Computed values

h-BN in P63/mmc, interstitial As, in the growth that favours it most by r²SCAN+rVV10 with HSE06 band edges → formation energy with the Fermi level at midgap 5.78 eV
beta-NaFeO2-type magnesium silicon nitride, Yb-for-Mg substitution (YbMg), at the chemical potential limit most favorable to the defect by r²SCAN with HSE06 band edges → formation energy with the Fermi level at midgap 0.96 eV
Mg3ZnS4 in P-43m, N on S's site, in the growth that favours it most by r²SCAN with HSE06 band edges → formation energy with the Fermi level at midgap 1.95 eV
CaMgP2O7 in P-1, Mg on Ca's site, in the growth that favours it most by r²SCAN with HSE06 band edges → formation energy with the Fermi level at midgap 0.56 eV
2H-MoS2 in P63/mmc, interstitial O, in the growth that favours it most by r²SCAN+rVV10 with HSE06 band edges (remark: further charges may be stable) → formation energy with the Fermi level at midgap 1.57 eV
hexagonal cesium cadmium bromide, Cd vacancy (VCd), at the chemical potential limit most favorable to the defect by r²SCAN+rVV10 with HSE06 band edges (remark: further charges may be stable) → formation energy with the Fermi level at midgap 1.21 eV
AsFHg$_{2}$O$_{4}$ in C2/c, interstitial F (F$_{i}$), chemical potentials set by the host's decomposition products by r²SCAN with HSE06 band edges (remark: further charges may be stable) → formation energy with the Fermi level at midgap 1.42 eV
Ba$_{2}$CaF$_{6}$ in Immm, O-for-F substitution (OF), Wyckoff 8l, (x, y, z) = (0, 0.23, 0.15), allowed chemical potentials minimizing the defect's ΔH$_{f}$ by r²SCAN with HSE06 band edges → formation energy with the Fermi level at midgap 1.31 eV